Simulation summary

BiFe6O2(PO4)6 [Pm] was studied in DFT-HSE06, where its theoretical electronic band gap equals 0.0 eV. Within DFT-r2SCAN, monoclinic RbCd(SCN)3 [P21/c] is found to have a theoretical electronic band gap of 3.8 eV.